Computed values

Formula, Space group, Method, Remark, Result
Sr₂FeO₂(CO₃), Amm2, r²SCAN+U, -, net moment 0.00 μB/formula unit
BiVCl₆, R3̄, DFT (r2SCAN), another spin order may be lower, magnetic moment 2.0 μB per formula unit
WMnZnAl9, P-6m2, revPBE, another spin order may be lower, total spin moment 1.35 μB per formula unit
La2CuTiO6, P-1, DFT (r2SCAN), -, magnetic moment per formula unit 0.00 μB
CaCr₄Al₈, I4/mmm, DFT (r2SCAN), -, total spin moment 0.00 μB/formula unit
TiTaPd₆, P6₃/mmc, DFT (r2SCAN), -, net magnetic moment 0.30 μB/formula unit
Sc₂Hf₅Tl₂Al₂C₄, P3̄m1, r²SCAN+rVV10, -, net magnetic moment 0.00 μB/formula unit
Ag₇Hg(AsO₄)(SO₄)Te₂, P2₁, DFT (r2SCAN), -, total magnetic moment per formula unit 0.00 μB
KGeH₃, Pnma, DFT (r2SCAN), -, total spin moment per formula unit 0.00 μB
Hf₅Te₄, I4/m, DFT (r2SCAN), -, net moment 0.00 μB per formula unit
NpSe₃, P2₁/m, HSEsol, other calculations of this phase find no net moment, total magnetic moment 3.0 μB/formula unit
CrSn₂O₆, P4₂/mnm, DFT (r2SCAN), -, magnetic moment 2.00 μB per formula unit
BaAgP, P6₃/mmc, DFT (r2SCAN), -, net moment per formula unit 0.00 μB
K₂VBr₆, C2/m, r²SCAN+D3(BJ)-ATM, -, net moment 1.00 μB/formula unit
Zn₂CoBr₆, Ibam, r²SCAN+U+rVV10, -, total magnetic moment per formula unit 0.00 μB
TaNb₂Se₅, R3m, r²SCAN+rVV10, the magnetic order is undecided, total magnetic moment 0.00 μB per formula unit
Na₃LuSb₂F₁₂, P3, DFT (r2SCAN), -, magnetic moment 0.00 μB per formula unit
Fe3B2, Cmmm, DFT (r2SCAN), -, magnetic moment 7.19 μB per formula unit
K3CrS4, Fmm2, DFT-PBE, -, net moment 1.00 μB per formula unit
AuMnSb, I-4m2, WC, -, net moment per formula unit 0.00 μB
MnCoPdNi, Pmm2, DFT (LDA), another spin order may be lower, net magnetic moment 5.78 μB per formula unit
NiFe₅B₁₆N₁₆S₆, C2, DFT (r2SCAN), -, net magnetic moment per formula unit 0.00 μB
FeSi-type AuBe, -, DFT (r2SCAN), -, magnetic moment per formula unit 0.00 μB
K₂Li₂USe₄, C2/m, r²SCAN+rVV10, -, net magnetic moment 2.00 μB/formula unit